DFT results

At the r2SCAN+rVV10 level, Bi2PtPdBa (P2_1/m) shows a mean atoms-in-molecules (AIM) charge on Ba of 1.30 e, a mean atoms-in-molecules (AIM) charge on Pd of -0.56 e, a mean atoms-in-molecules (AIM) charge on Pt of -1.07 e and a mean atoms-in-molecules (AIM) charge on Bi of 0.17 e.
At the r²SCAN level, Ag4Pd3 (Immm) shows a perceptual lightness L* of 79, a CIELAB a* of 2, a yellowness (b*) of 5 and a metric chroma C*_ab of 5.